| formula | method | remark | total thermal conductivity (600 K) [W/(m K)] |
|---|---|---|---|
| W<sub>64</sub>Si<sub>36</sub> metallic glass (at.%) | r²SCAN | a learned potential made the glass; this method failed its lab check | 8.52 |